TaW4Mo5 [P4/mmm], (101) surface, 12.4 Å film / HSE06 hybrid DFT / WF 3.89 eV
GaPtSi [P4/nmm, tetragonal], (101) surface, thickness t = 10.1 Å / r2SCAN+rVV10 / WF 4.92 eV
Mo₇Ti [P4/mmm, tetragonal], (113) surface / r2SCAN meta-GGA / WF 4.23 eV
CeCu2Si2 [I4/mmm], (100) surface, 4.0 Å film / r2SCAN meta-GGA / WF 3.83 eV
NdAu2Al2 [P4/nmm], (103) surface / r2SCAN meta-GGA / WF 4.02 eV